First-principles data

Q: What does Boltzmann equation in r²SCAN+rVV10 give for Hg$_{2}$CdZnSe$_{4}$ (I-4) (temperature: 300)?
A: The mean lattice thermal conductivity at 300 K by the Boltzmann equation in r2SCAN is 0.57 W/(m K), the lattice thermal conductivity in its worst direction at 300 K by the Boltzmann equation in r2SCAN is 0.56 W/(m K), the ratio of the best direction's lattice thermal conductivity to the worst's at 300 K by the Boltzmann equation in r2SCAN is 1.03, the mean width of the phonons, as a share of their frequency, in r2SCAN with dispersion forces at 300 K is 5.5 % and the share of the lattice thermal conductivity that is tunnelling between modes at 300 K by the Boltzmann equation in r2SCAN is 17.89 %.

Task: estimate the Boltzmann equation in r²SCAN result for NaLaAlSbO$_{6}$ (R3) (temperature: 300, grain: 20).
Answer: mean lattice thermal conductivity at 300 K by the Boltzmann equation in r2SCAN 3.51 W/(m K), lattice thermal conductivity in its worst direction at 300 K by the Boltzmann equation in r2SCAN 3.34 W/(m K), ratio of the best direction's lattice thermal conductivity to the worst's at 300 K by the Boltzmann equation in r2SCAN 1.16, mean width of the phonons, as a share of their frequency, at 300 K by the Boltzmann equation in r2SCAN 3.12 %, share of the lattice thermal conductivity that is tunnelling between modes at 300 K by the Boltzmann equation in r2SCAN 15.12 % and mean lattice thermal conductivity in r2SCAN at 300 K in grains of 20 nm 2.6 W/(m K)

Q: What does Boltzmann equation in r²SCAN+rVV10 give for CuMgInTe$_{3}$ (I-42d) (temperature: 300)?
A: The mean lattice thermal conductivity at 300 K by the Boltzmann equation in r2SCAN is 6.06 W/(m K), the lattice thermal conductivity in its worst direction at 300 K by the Boltzmann equation in r2SCAN is 4.92 W/(m K), the ratio of the best direction's lattice thermal conductivity to the worst's at 300 K by the Boltzmann equation in r2SCAN is 1.35, the mean width of the phonons, as a share of their frequency, in r2SCAN with dispersion forces at 300 K is 1.4 % and the share of the lattice thermal conductivity that is tunnelling between modes at 300 K by the Boltzmann equation in r2SCAN is 4.04 %.

Task: estimate the Boltzmann equation in r²SCAN+D4 result for Ge$_{2}$SiAs (R-3m) (temperature: 300).
Answer: mean lattice thermal conductivity at 300 K by the Boltzmann equation in r2SCAN 34.17 W/(m K), lattice thermal conductivity in r2SCAN with dispersion forces at 300 K in the worst direction 4.42 W/(m K), ratio of the best direction's lattice thermal conductivity to the worst's at 300 K by the Boltzmann equation in r2SCAN 11.10, mean width of the phonons, as a share of their frequency, in r2SCAN with dispersion forces at 300 K 0.3 % and share of the lattice thermal conductivity that is tunnelling between modes at 300 K by the Boltzmann equation in r2SCAN 0.41 %

Task: estimate the Boltzmann equation in r²SCAN result for Ag$_{2}$InAlSe$_{4}$ (I-4) (temperature: 300).
Answer: mean lattice thermal conductivity at 300 K by the Boltzmann equation in r2SCAN 0.66 W/(m K), lattice thermal conductivity in its worst direction at 300 K by the Boltzmann equation in r2SCAN 0.59 W/(m K), ratio of the best direction's lattice thermal conductivity to the worst's at 300 K by the Boltzmann equation in r2SCAN 1.19, mean width of the phonons, as a share of their frequency, at 300 K by the Boltzmann equation in r2SCAN 5.27 % and share of the lattice thermal conductivity that is tunnelling between modes at 300 K by the Boltzmann equation in r2SCAN 16.20 %

Q: What does Boltzmann equation in r²SCAN+rVV10 give for YAgTe$_{2}$ (P-42$_{1}$m) (temperature: 300)?
A: The mean lattice thermal conductivity at 300 K by the Boltzmann equation in r2SCAN is 1.14 W/(m K), the lattice thermal conductivity in its worst direction at 300 K by the Boltzmann equation in r2SCAN is 1.14 W/(m K), the ratio of the best direction's lattice thermal conductivity to the worst's at 300 K by the Boltzmann equation in r2SCAN is 1.01, the mean width of the phonons, as a share of their frequency, at 300 K by the Boltzmann equation in r2SCAN is 4.61 % and the share of the lattice thermal conductivity that is tunnelling between modes at 300 K by the Boltzmann equation in r2SCAN is 14.47 %.

Q: What does Boltzmann equation in r²SCAN give for Sr2YbNb4O8Te (P21/m) (temperature: 300)?
A: The mean lattice thermal conductivity at 300 K by the Boltzmann equation in r2SCAN is 8.32 W/(m K), the lattice thermal conductivity in its worst direction at 300 K by the Boltzmann equation in r2SCAN is 1.91 W/(m K), the ratio of the best direction's lattice thermal conductivity to the worst's at 300 K by the Boltzmann equation in r2SCAN is 6.13, the mean width of the phonons, as a share of their frequency, at 300 K by the Boltzmann equation in r2SCAN is 0.88 % and the share of the lattice thermal conductivity that is tunnelling between modes at 300 K by the Boltzmann equation in r2SCAN is 3.50 %.